{"formula": "LiGaGe-type lithium zinc antimonide", "xc": "DFT-r2SCAN", "volume of the conventional unit cell [Å³]": 121.1, "number of atoms in the cell": 6}
{"formula": "MgTi4O8", "sg": "F-43m", "xc": "DFT-r2SCAN", "volume of the unit cell (Z = 4) [Å³]": 597.0}
{"formula": "Ag2In2TeS3", "sg": "C2", "xc": "HSE06+D3", "cell volume V [Å³]": 409.6, "number of formula units Z": 2, "volume per atom [Å³]": 25.60}
{"formula": "cesium dimolybdate", "sg": "C2/m", "xc": "r²SCAN+rVV10", "unit cell volume (Z = 2) [Å³]": 483.3}
{"formula": "TaNb2Si6", "sg": "C222", "xc": "DFT-r2SCAN", "volume of the conventional unit cell (Z = 2) [Å³]": 261.1}
{"formula": "Cu3TaSe2S2", "sg": "Cmm2", "xc": "DFT-r2SCAN", "conventional cell volume [Å³]": 347.2, "number of formula units Z": 2}
{"formula": "ScAgHfS4", "sg": "Imma", "xc": "DFT-PBEsol", "unit cell volume (28 atoms) [Å³]": 590.8}
{"formula": "Sn4As3", "sg": "R-3m", "xc": "DFT-PBE", "cell volume (hexagonal axes, 21 atoms) [Å³]": 548.7}
{"formula": "Ga2AlAsTe3", "sg": "Cm", "xc": "PET-OMat-S (machine-learned potential)", "unit cell volume (Z = 2) [Å³]": 417.3}
{"formula": "Ca2SiO4", "sg": "Fd-3m", "xc": "DFT-HSE06", "cell volume V (Z = 8) [Å³]": 678.2}
{"formula": "NbVTa2", "sg": "Fm-3m", "xc": "DFT-HSE06", "unit cell volume [Å³]": 268.9, "number of formula units Z": 4}
{"formula": "CuPt4Al5", "sg": "P4/m", "xc": "DFT-PBEsol", "cell volume V [Å³]": 140.5, "number of formula units Z": 1, "volume per atom [Å³]": 14.05}